DFT results

PET-OMAD-S (machine-learned potential) predicts that hexagonal diamond silicon has a unit-cell volume of 80.12 Å³ and a number of atoms in the cell of 4.